DFT results

Q: What does r2SCAN+rVV10 with HSE06 band edges give for P4/nmm LaCuOS(102) on Pm-3m SrTiO3(100)?
A: The valence band offset (LaCuOS relative to SrTiO$_3$) is 1.85 eV and the conduction band offset (LaCuOS relative to SrTiO$_3$) is 1.37 eV.

Q: What does r2SCAN+rVV10 with HSE06 band edges give for the InGaSb$_2$(100) [zincblende (110)]/GaSb(110) heterointerface (remark: not checked against measurements)?
A: The valence band offset (InGaSb$_2$ relative to GaSb) is 0.10 eV and the conduction band offset (InGaSb$_2$ relative to GaSb) is -0.40 eV.

Task: estimate the r2SCAN+rVV10 with HSE06 band edges result for the tetragonal PbTiO$_3$(210)/PtAs$_2$(100) heterointerface.
Answer: valence band offset (PbTiO$_3$ relative to PtAs$_2$) -1.48 eV

Task: estimate the r2SCAN+rVV10 with HSE06 band edges result for P4/nmm LaOF(100) on P63/mmc AgAlO2(10-10).
Answer: valence band offset (LaOF relative to AgAlO$_2$) 0.375 eV and conduction band offset (LaOF relative to AgAlO$_2$) 3.89 eV

Q: What does r2SCAN+rVV10 with HSE06 band edges give for the CdSiAs$_2$(101)/MgSiAs$_2$(101) heterointerface, lattice match 2 (remark: not checked against measurements)?
A: The valence band offset (CdSiAs$_2$ relative to MgSiAs$_2$) is 0.41 eV and the conduction band offset (CdSiAs$_2$ relative to MgSiAs$_2$) is 0.11 eV.

Q: What does r2SCAN+rVV10 with HSE06 band edges give for the cubic CuI(110)/tetragonal GeO$_2$(100) heterointerface?
A: The valence band offset (CuI relative to GeO$_2$) is 3.40 eV and the conduction band offset (CuI relative to GeO$_2$) is 2.20 eV.

Q: What does r2SCAN+rVV10 with HSE06 band edges give for Fm-3m CaF2(110) on Pna21 ZnSiN2(010)?
A: The valence band offset (CaF$_2$ relative to ZnSiN$_2$) is -3.60 eV and the conduction band offset (CaF$_2$ relative to ZnSiN$_2$) is 1.02 eV.

Q: What does r2SCAN+rVV10 with HSE06 band edges give for the ZnGeP$_2$(110)/CeO$_2$(110) heterointerface?
A: The valence band offset (ZnGeP$_2$ relative to CeO$_2$) is 2.60 eV and the conduction band offset (ZnGeP$_2$ relative to CeO$_2$) is 0.988 eV.

Task: estimate the r2SCAN+rVV10 with HSE06 band edges result for Fm-3m KF(100) on Pm-3m Sr3BiN(100).
Answer: valence band offset (KF relative to Sr$_3$BiN) -6.88 eV and conduction band offset (KF relative to Sr$_3$BiN) 0.794 eV

Q: What does r2SCAN+rVV10 with HSE06 band edges give for the Bi$_2$OS$_2$(001)/Ba$_2$SnO$_4$(001) heterointerface, lattice match 2?
A: The valence band offset (Bi$_2$OS$_2$ relative to Ba$_2$SnO$_4$) is 0.0919 eV and the conduction band offset (Bi$_2$OS$_2$ relative to Ba$_2$SnO$_4$) is -3.39 eV.

Task: estimate the r2SCAN+rVV10 with HSE06 band edges result for the GdNbO$_4$(010)/InGaN$_2$(010) [wurtzite (10-10)] heterointerface (remark: 4f levels left out).
Answer: valence band offset (GdNbO$_4$ relative to InGaN$_2$) -2.33 eV and conduction band offset (GdNbO$_4$ relative to InGaN$_2$) 1.26 eV

Q: What does r2SCAN+rVV10 with HSE06 band edges give for the Si$_2$N$_2$O(010)/YOF(0001) heterointerface?
A: The valence band offset (Si$_2$N$_2$O relative to YOF) is 1.52 eV and the conduction band offset (Si$_2$N$_2$O relative to YOF) is 1.52 eV.

Task: estimate the r2SCAN+rVV10 with HSE06 band edges result for the NaMgAs(001)/Cu$_2$MgSiS$_4$(010) heterointerface.
Answer: valence band offset (NaMgAs relative to Cu$_2$MgSiS$_4$) 1.75 eV and conduction band offset (NaMgAs relative to Cu$_2$MgSiS$_4$) 0.40 eV

Task: estimate the r2SCAN+rVV10 with HSE06 band edges result for the KO(111)/hexagonal MoTe$_2$(0001) heterointerface, lattice match 2.
Answer: valence band offset (KO relative to MoTe$_2$) 0.0781 eV and conduction band offset (KO relative to MoTe$_2$) 3.11 eV

Task: estimate the r2SCAN+rVV10 with HSE06 band edges result for the BeF$_2$(10$\bar{1}$1)/LiI(100) heterointerface.
Answer: valence band offset (BeF$_2$ relative to LiI) -5.48 eV and conduction band offset (BeF$_2$ relative to LiI) 0.626 eV

Task: estimate the r2SCAN+rVV10 with HSE06 band edges result for the ZnSe(110)/Bi$_2$In$_4$S$_9$(001) heterointerface.
Answer: valence band offset (ZnSe relative to Bi$_2$In$_4$S$_9$) 0.51 eV

Q: What does r2SCAN+rVV10 with HSE06 band edges give for the Nb$_2$O$_5$(100)/Sr$_3$SiO$_5$(110) heterointerface?
A: The valence band offset (Nb$_2$O$_5$ relative to Sr$_3$SiO$_5$) is -1.47 eV and the conduction band offset (Nb$_2$O$_5$ relative to Sr$_3$SiO$_5$) is -2.98 eV.

Q: What does r2SCAN+rVV10 with HSE06 band edges give for the BaO$_2$H$_2$(011)/CuRhO$_2$(10$\bar{1}$4) heterointerface?
A: The valence band offset (BaO$_2$H$_2$ relative to CuRhO$_2$) is -1.23 eV and the conduction band offset (BaO$_2$H$_2$ relative to CuRhO$_2$) is 2.96 eV.

Task: estimate the r2SCAN+rVV10 with HSE06 band edges result for the NaCl(100)/InPS$_4$(100) heterointerface.
Answer: valence band offset (NaCl relative to InPS$_4$) -0.0998 eV and conduction band offset (NaCl relative to InPS$_4$) 3.12 eV

Q: What does r2SCAN+rVV10 with HSE06 band edges give for the ZnGeAs$_2$(110)/ZnSnP$_2$(110) heterointerface (remark: not checked against measurements)?
A: The valence band offset (ZnGeAs$_2$ relative to ZnSnP$_2$) is 0.46 eV and the conduction band offset (ZnGeAs$_2$ relative to ZnSnP$_2$) is -0.24 eV.

Task: estimate the r2SCAN+rVV10 with HSE06 band edges result for the InP(110)/LiZnN(110) heterointerface.
Answer: valence band offset (InP relative to LiZnN) 0.231 eV and conduction band offset (InP relative to LiZnN) -0.286 eV

Q: What does r2SCAN+rVV10 with HSE06 band edges give for F-43m CuI(110) on Cmcm CaPtO3(110)?
A: The valence band offset (CuI relative to CaPtO$_3$) is 0.757 eV and the conduction band offset (CuI relative to CaPtO$_3$) is 0.204 eV.

Q: What does r2SCAN+rVV10 with HSE06 band edges give for P42/mnm ZnF2(100) on R-3c InBO3(10-14)?
A: The valence band offset (ZnF$_2$ relative to InBO$_3$) is -1.79 eV and the conduction band offset (ZnF$_2$ relative to InBO$_3$) is -0.400 eV.

Q: What does r2SCAN+rVV10 with HSE06 band edges give for the GaAs(100)/Ba$_2$OTe(001) heterointerface?
A: The valence band offset (GaAs relative to Ba$_2$OTe) is 0.89 eV and the conduction band offset (GaAs relative to Ba$_2$OTe) is -0.22 eV.

Task: estimate the r2SCAN+rVV10 with HSE06 band edges result for Fm-3m BaSe(100) on I41/amd TiO2(112).
Answer: valence band offset (BaSe relative to TiO$_2$) 2.58 eV and conduction band offset (BaSe relative to TiO$_2$) 1.65 eV

Task: estimate the r2SCAN+rVV10 with HSE06 band edges result for P-3m1 HfS2(0001) on Cmcm BaPdS2(110).
Answer: valence band offset (HfS$_2$ relative to BaPdS$_2$) -1.19 eV and conduction band offset (HfS$_2$ relative to BaPdS$_2$) -0.54 eV

Q: What does r2SCAN+rVV10 with HSE06 band edges give for the SrF$_2$(110)/cubic La$_2$O$_3$(110) heterointerface?
A: The valence band offset (SrF$_2$ relative to La$_2$O$_3$) is -3.32 eV and the conduction band offset (SrF$_2$ relative to La$_2$O$_3$) is 0.84 eV.

Q: What does r2SCAN+rVV10 with HSE06 band edges give for F-43m ZnS(110) on I-4 ZnGa2Se4(100)?
A: The valence band offset (ZnS relative to ZnGa$_2$Se$_4$) is 0.433 eV and the conduction band offset (ZnS relative to ZnGa$_2$Se$_4$) is 1.41 eV.

Task: estimate the r2SCAN+rVV10 with HSE06 band edges result for the Sr$_3$P$_4$(110)/tetragonal BaTiO$_3$(100) heterointerface.
Answer: valence band offset (Sr$_3$P$_4$ relative to BaTiO$_3$) 2.80 eV and conduction band offset (Sr$_3$P$_4$ relative to BaTiO$_3$) 1.02 eV

Q: What does r2SCAN+rVV10 with HSE06 band edges give for the Ba$_2$NF(0001)/rhombohedral Al$_2$O$_3$(0001) heterointerface?
A: The valence band offset (Ba$_2$NF relative to Al$_2$O$_3$) is 3.82 eV and the conduction band offset (Ba$_2$NF relative to Al$_2$O$_3$) is -2.54 eV.

Q: What does r2SCAN+rVV10 with HSE06 band edges give for the BaSe(100)/Sr$_3$SiO$_5$(101) heterointerface?
A: The valence band offset (BaSe relative to Sr$_3$SiO$_5$) is 1.01 eV and the conduction band offset (BaSe relative to Sr$_3$SiO$_5$) is -1.93 eV.

Q: What does r2SCAN+rVV10 with HSE06 band edges give for the Ba$_2$ZrO$_4$(001)/LaYO$_3$(100) heterointerface?
A: The valence band offset (Ba$_2$ZrO$_4$ relative to LaYO$_3$) is 0.37 eV and the conduction band offset (Ba$_2$ZrO$_4$ relative to LaYO$_3$) is -1.37 eV.